{"compound": "InAl4N5", "space_group": "Cc", "method": "hybrid DFT (HSE06)", "lattice thermal conductivity along the most conductive direction at 300 K from the Boltzmann transport equation with HSE06 [W/mK]": 73.95}
{"compound": "Li2YScC2", "space_group": "R3m", "system": "temperature: 300", "method": "hybrid DFT (HSE06)", "lattice thermal conductivity along the most conductive direction at 300 K from the Boltzmann transport equation with HSE06 [W/mK]": 18.67, "Tr(κL)/3 of the isotope-pure crystal at 300 K from the phonon Boltzmann equation with HSE06 [W/mK]": 18.16, "4ph share of the total scattering rate of heat-carrying phonons at 300 K (HSE06 phonon BTE) [%]": 6.7, "cutoff MFP giving half of the total lattice thermal conductivity at 300 K by the BTE with the HSE06 hybrid functional [nm]": 84.7, "HSE06 lattice thermal conductivity in the a direction at 300 K from the phonon BTE [W/mK]": 18.67, "κL along b at 300 K (BTE, HSE06) [W/mK]": 18.67}
{"compound": "perovskite SrBiO3", "method": "hybrid DFT (HSE06)", "lattice thermal conductivity along the most conductive direction at 300 K from the Boltzmann transport equation with HSE06 [W/mK]": 1.83}